A nickel-for-indium substitution in In(SeO₃)(OH) (P1̄) (atomic position 2i: 0.11, 0.02, 0.19) was studied in HSE06, where its (+/0) CTL above the VBM equals 0.39 eV, its (+/0) CTL below the CBM equals 4.77 eV, its (0/−) CTL above the VBM equals 1.17 eV and its (0/−) CTL below the CBM equals 4.00 eV. A vanadium-for-tellurium substitution in BaTe₄O₉ (C2/c) (8f site, fractional coordinates 0.11, 0.17, 0.28) was studied in HSE06, where its (+/0) CTL above the VBM equals 2.01 eV and its (+/0) CTL below the CBM equals 2.29 eV.